DFT results

monoclinic InSn2GeTe4 (space group P2/m, #10)
functional: r2SCAN+rVV10
K_0: 49 GPa

hexagonal Ca3BBiO3 (space group P63/mmc, #194), in the Ca3BSbO3 lattice
functional: r2SCAN
lowest zone-center optical phonon frequency (negative if imaginary): 58.22 cm^-1
direction-averaged optical dielectric constant: 5.379
n_avg (long-wavelength limit, mean over directions): 2.319
birefringence n_∥ − n_⊥ relative to the optic axis: -0.141

orthorhombic Hf3Pt2Si3 (space group Cmcm, #63)
functional: r2SCAN
Hf 5d orbital occupancy per atom: 3.2
band center ε_5d − E_F of occupied Hf states: -2.70 eV
Pt 5d orbital occupancy per atom: 8.9
band center ε_5d − E_F of occupied Pt states: -4.74 eV
Si 3p orbital occupancy per atom: 3.0
band center ε_3p − E_F of occupied Si states: -4.32 eV

tetragonal Hf2SnO6 (space group P42/mnm, #136)
functional: r2SCAN
modulus of rigidity: 104 GPa
modulus of elasticity in tension: 270 GPa

monoclinic C7H12O10SZn (space group Cc, #9)
functional: HSE06
calculated E_g: 4.3 eV

MgCdZnSe3 (space group Imm2), Al substituting for Zn, 1 in 5
functional: N12
remark: doubtful: it includes the strain energy of another functional's geometry
substitution energy: 1.0 eV

tetragonal MgIrNiGa (space group I-4m2, #119)
functional: HSE06
calculated E_g: 0.0 eV

BaRh (space group R-3m)
functional: r2SCAN+rVV10
interband part of Im ε(ω) at a photon energy of 3 eV: 12
interband part of Im ε(ω) at a photon energy of 5 eV: 3.9

Janus SnSeS, N_Se, growth conditions most conducive to defect formation
functional: r2SCAN+rVV10 with HSE06 band edges
defect formation energy E^f for a mid-gap Fermi level: 3.10 eV

Mo2VO6 (space group P42/mnm), (001) surface, 4.2 Å film
functional: AM05
surface electron affinity: 4.6 eV

orthorhombic C5H9O4PS (space group Pna21, #33)
functional: r2SCAN+rVV10
shortest H–O distance: 0.97 Å
shortest C–H distance: 1.09 Å
shortest C–O distance: 1.42 Å
minimum C–C interatomic distance: 1.53 Å
shortest P–O distance: 1.58 Å
shortest P–S distance: 1.91 Å

hexagonal BaPt4Zn6 (space group P-6m2, #187)
functional: r2SCAN
DOS(E_F): 0.36 per eV per atom

K4AsBr (space group I41/amd)
functional: r2SCAN+rVV10
formation energy: -0.9 eV/atom

monoclinic calcium copper selenite (CaCu(SeO3)2) (space group C2/c, #15), evaluated at temperature T = 600 K
functional: r2SCAN
lattice thermal conductivity κ_L: 1.9 W m-1 K-1
lattice contribution to thermal conductivity in the isotopically pure limit: 1.9 W m-1 K-1
κ_lat (grain size 100 nm): 1.7 W m-1 K-1
phonon thermal diffusivity D_ph: 0.69 mm²/s
heat capacity at constant volume (C_v): 2.70 MJ/(m³ K)
anharmonic phonon linewidth as a percentage of phonon frequency (weighted by heat capacity): 5.5

monoclinic Ag2MgSiSe3S (space group Cm, #8), V_Se, 2a site, fractional coordinates 0.66, 0, 0.25, growth limit where the defect forms most readily
functional: r2SCAN with HSE06 band edges
defect formation energy E^f for a mid-gap Fermi level: 1.93 eV

BaTa2O3(AsO4)2 (space group R-3m), holes
functional: HSE06 + SOC
maximum PF/τ at 300 K: 21 ×10¹⁰ W/(m K² s)
maximum PF/τ at 600 K: 24 ×10¹⁰ W/(m K² s)